First-principles data

r2SCAN+rVV10 with HSE06 band edges predicts that I-42d SiO2(100) on R-3c RhF3(10-14) has a valence band lineup (SiO2 measured from RhF3) of -2.30 eV and a conduction band lineup (SiO2 measured from RhF3) of 2.32 eV.
r2SCAN+rVV10 with HSE06 band edges gives MgF2(101) (P42/mnm) with a GeS(100) (Pnma) overlayer a valence band lineup (GeS measured from MgF2) of 5.41 eV and a conduction band lineup (GeS measured from MgF2) of -2.54 eV.
r2SCAN+rVV10 with HSE06 band edges gives MgF2(100) (P42/mnm) with a XeF2(110) (I4/mmm) overlayer a valence band lineup (XeF2 measured from MgF2) of 2.38 eV and a conduction band lineup (XeF2 measured from MgF2) of -3.37 eV.
r2SCAN+rVV10 with HSE06 band edges predicts that Si(110) (Fd-3m) with a Ba2NF(10-14) (R-3m) overlayer, coincidence cell 3 has a valence band lineup (Ba2NF measured from Si) of -0.500 eV and a conduction band lineup (Ba2NF measured from Si) of 0.223 eV.
r2SCAN+rVV10 with HSE06 band edges predicts that P(010) (Cmce) with a SrTiO3(110) (Pm-3m) overlayer has a valence band lineup (SrTiO3 measured from P) of -3.17 eV and a conduction band lineup (SrTiO3 measured from P) of -0.23 eV.
r2SCAN+rVV10 with HSE06 band edges predicts that SrGa4O7(100) (C2/c) with a CaGeN2(101) (I-42d) overlayer has a valence band lineup (CaGeN2 measured from SrGa4O7) of 1.33 eV and a conduction band lineup (CaGeN2 measured from SrGa4O7) of 0.96 eV.
r2SCAN+rVV10 with HSE06 band edges gives HfO2(11-1) (P21/c) with a HgCdTe2(001) (P-4m2) [zincblende (100)] overlayer a valence band lineup (HgCdTe2 measured from HfO2) of 2.89 eV and a conduction band lineup (HgCdTe2 measured from HfO2) of -2.34 eV.
r2SCAN+rVV10 with HSE06 band edges gives HfO2(001) (Pbca) with a TaON(100) (P21/c) overlayer, coincidence cell 3 a valence band lineup (TaON measured from HfO2) of 1.38 eV and a conduction band lineup (TaON measured from HfO2) of -1.55 eV.
r2SCAN+rVV10 with HSE06 band edges predicts that InSiTe3(0001) (P-31m) with a Ba2ZrS4(001) (I4/mmm) overlayer has a valence band lineup (Ba2ZrS4 measured from InSiTe3) of 0.02 eV and a conduction band lineup (Ba2ZrS4 measured from InSiTe3) of 0.51 eV.
r2SCAN+rVV10 with HSE06 band edges predicts that In4Se3(010) (Pnnm) with a BiCuS2(001) (Pnma) overlayer has a valence band lineup (BiCuS2 measured from In4Se3) of -0.83 eV.
r2SCAN+rVV10 with HSE06 band edges predicts that Fd-3m Bi2Sn2O7(110) on F-43m InAs(110) has a valence band lineup (Bi2Sn2O7 measured from InAs) of -1.47 eV and a conduction band lineup (Bi2Sn2O7 measured from InAs) of 1.75 eV.
r2SCAN+rVV10 with HSE06 band edges predicts that ZnO(11-20) (P63mc) with a Ba3SiO5(110) (I4/mcm) overlayer has a valence band lineup (Ba3SiO5 measured from ZnO) of 0.41 eV and a conduction band lineup (Ba3SiO5 measured from ZnO) of 2.83 eV.
r2SCAN+rVV10 with HSE06 band edges predicts that In2Ge2O7(010) (C2/m) with a BN(0001) (P63/mmc) overlayer has a valence band lineup (BN measured from In2Ge2O7) of 0.890 eV and a conduction band lineup (BN measured from In2Ge2O7) of 2.53 eV.
r2SCAN+rVV10 with HSE06 band edges gives La2Zr2O7(110) (Fd-3m) with a SrMg2Sb2(10-11) (P-3m1) overlayer a valence band lineup (SrMg2Sb2 measured from La2Zr2O7) of 3.72 eV and a conduction band lineup (SrMg2Sb2 measured from La2Zr2O7) of -0.533 eV.
r2SCAN+rVV10 with HSE06 band edges predicts that Pna21 LiB3O5(100) on P63/mmc MgMoN2(0001) has a valence band lineup (LiB3O5 measured from MgMoN2) of -6.10 eV and a conduction band lineup (LiB3O5 measured from MgMoN2) of 1.03 eV.
r2SCAN+rVV10 with HSE06 band edges predicts that CaMg2Bi2(0001) (P-3m1) with a Pb2ZrTiO6(110) (I4mm) [perovskite (100)] overlayer has a valence band lineup (Pb2ZrTiO6 measured from CaMg2Bi2) of -3.50 eV.